Simulation summary

Q: What does HSE give for rhombohedral GaIn2Y2N5 in R-3m?
A: The lowest optical phonon at the zone centre (negative if imaginary) is 57.58 cm⁻¹.